BaSrCa8 (P4/m)
functional: DFT-PBEsol
unit cell volume: 432.6 Å³
number of atoms in the cell: 10

rhombohedral BaPb₃ (R3̄m)
functional: WC
unit-cell volume (hexagonal axes, Z = 9): 1188 Å³

orthorhombic Ba₃SrSbBr₅ (Imm2)
functional: PET-OMat-S+D3(BJ) (machine-learned potential)
cell volume (20 atoms): 798.1 Å³

tetragonal KMg₄PAs₂ (P4/mmm)
functional: DFT-r2SCAN
conventional cell volume (8 atoms): 197.5 Å³

H4MnP3NS6 (R3)
functional: DFT-HSE06
cell volume (hexagonal axes): 815.5 Å³
number of formula units Z: 3
volume per atom: 18.12 Å³

rhombohedral In₃Ga₂B₂P₇ (R3m)
functional: GFN1-xTB (tight binding)
unit-cell volume (hexagonal axes): 887.8 Å³
number of atoms in the cell: 42
volume per atom: 21.14 Å³

HfIr3B2 (P6/mmm)
functional: DFT-PBE
unit cell volume: 78.24 Å³
number of formula units Z: 1

hexagonal DyZnSi (P6̄m2)
functional: HISS
cell volume V (3 atoms): 58.84 Å³
volume per atom: 19.61 Å³

monoclinic In₂SbSe₅ (C2/m)
functional: DFT-r2SCAN
conventional cell volume: 859.5 Å³
number of atoms in the cell: 32

orthorhombic WSe₃ (Cmcm)
functional: GFN1-xTB (tight binding)
unit cell volume (16 atoms): 361.3 Å³

rhombohedral ZnSnCl₆ (R3̄)
functional: DFT-r2SCAN
cell volume V (hexagonal axes, Z = 3): 554.2 Å³
volume per atom: 23.09 Å³

rutile-type WO₂
functional: PET-MAD-S 1.6 (machine-learned potential)
cell volume V: 66.01 Å³
number of formula units Z: 2

rhombohedral RbSnF₃ (R3m)
functional: r2SCAN+rVV10
cell volume (hexagonal axes): 309.0 Å³
number of formula units Z: 3

orthorhombic CaIrIn (Pnma)
functional: vdW-DF-cx
unit cell volume (Z = 4): 259.0 Å³

trigonal In₄Se₃S (P3m1)
functional: DFT (LDA)
cell volume: 216.7 Å³
number of atoms in the cell: 8

rhombohedral SrAl₂PbO₆ (R32)
functional: DFT-PBEsol
conventional cell volume (hexagonal axes, Z = 3): 318.1 Å³

monoclinic ScAl₃O₆ (Cm)
functional: DFT-PBEsol
unit-cell volume (20 atoms): 192.9 Å³
volume per atom: 9.646 Å³

rhombohedral Cs₂H₆GeO₆ (R3̄)
functional: DFT-PBEsol
unit-cell volume (hexagonal axes, 45 atoms): 540.5 Å³

Hf2TiBi (Cmcm)
functional: PET-MAD-S 1.6 (machine-learned potential)
unit cell volume: 358.6 Å³
number of atoms in the cell: 16
volume per atom: 22.41 Å³

gamma-BaAlF5 (P21)
functional: DFT-r2SCAN
unit-cell volume (Z = 4): 375.2 Å³

L21 TaCo₂Al
functional: DFT (LDA)
conventional cell volume (Z = 4): 198.2 Å³

trigonal KBaCu₂Sb₂ (P3̄m1)
functional: DFT-r2SCAN
conventional cell volume (6 atoms): 176.4 Å³

tetragonal ZrTi₂Sn (P4₂/mmc)
functional: DFT-r2SCAN
volume of the unit cell (8 atoms): 157.8 Å³

monoclinic SnCO₄ (Cc)
functional: DFT-PBE
unit-cell volume: 323.1 Å³
number of atoms in the cell: 24
volume per atom: 13.46 Å³

Pd4Pt16As5Se11 (P1)
functional: DFT-r2SCAN
unit-cell volume: 671.4 Å³
number of formula units Z: 1

La4Zn3 (R-3)
functional: HISS
cell volume (hexagonal axes): 1190 Å³
number of formula units Z: 6

orthorhombic ZrTa₃Ge₂ (Fmm2)
functional: DFT-r2SCAN
unit cell volume: 418.8 Å³
number of formula units Z: 4
volume per atom: 17.45 Å³

orthorhombic La₆Ni₁₀Br (Cmmm)
functional: DFT-r2SCAN
unit-cell volume: 707.2 Å³
number of atoms in the cell: 34

rutile PbO₂
functional: rev-vdW-DF2
unit cell volume (6 atoms): 87.42 Å³
volume per atom: 14.57 Å³

tetragonal Sr₂CoRhSi₂ (P4̄m2)
functional: r2SCAN+rVV10
conventional cell volume (Z = 1): 140.9 Å³

HfSe2 (R-3m)
functional: optB88-vdW
volume of the conventional unit cell (hexagonal axes, Z = 3): 234.8 Å³

rhombohedral ZnAs₂Te (R3m)
functional: rev-vdW-DF2
unit cell volume (hexagonal axes, Z = 3): 305.6 Å³